DFT results

Crystal & Space group & Method & Result \\
\hline
Ba$_3$BiI$_3$ & Pm$\bar{3}$m, No. 221 & r2SCAN+SOC & VB split-off energy 1.58 eV; hole-band spin splitting 0.00 meV; valence-band spin-splitting strength α$_v$ 0.00 eV Å; spin-splitting energy ΔE (CB) 0.00 meV; coefficient α of the linear-in-k spin splitting in the conduction band 0.00 eV Å \\
ordered In$_{0.125}$Ga$_{0.875}$As & F$\bar{4}$3m, No. 216 & r2SCAN+SOC & VB split-off energy 0.33 eV; hole-band spin splitting 0.00 meV; spin-splitting energy ΔE (CB) 0.00 meV \\